First-principles data

Compound & Symmetry & Case & Method & Remark & Result \\
\hline
NaPrTe$_{2}$ & Fd$\bar{3}$m, no. 227 & Pr-on-Na antisite & r2SCAN+rVV10 with HSE06 band edges & further charges may be stable; 4f levels left out & transition level above valence band (+2/+1) 1.49 eV; transition level below conduction band (+2/+1) 0.14 eV \\
BaLuCuFeO5 & P4mm & - & r2SCAN+U & - & bulk modulus 120 GPa \\
Na$_{4}$Pt$_{3}$Bi$_{2}$ & P$\bar{6}$2m, no. 189 & - & r2SCAN meta-GGA & - & calculated band gap 0.00 eV \\
CoNi$_{5}$ & P$\bar{6}$m2, no. 187 & - & r2SCAN with spin–orbit coupling & - & spin magnetisation 0.99 T \\
MgFeAl$_{6}$Si$_{2}$O$_{12}$(BO$_{3}$)$_{2}$ & Pmc2$_{1}$, no. 26 & - & r2SCAN+U & - & energy above hull 0.0 meV/atom; density 3.07 g/cm³ \\
Pt$_{7}$PdGe$_{2}$Si$_{6}$ & Pm, no. 6 & - & r2SCAN+D3(BJ) & - & density of states within about 0.4 eV of the Fermi level 0.244 states/eV per atom \\
KNaZn2P2 & P4mm & - & DFT-LDA & - & bulk modulus 39 GPa \\
La$_{3}$CuO$_{2}$S$_{3}$ & Pnma, no. 62 & Mg at the Cu position, in the growth that favours it most & r2SCAN with HSE06 band edges & - & formation energy with Fermi level in mid gap 0.99 eV \\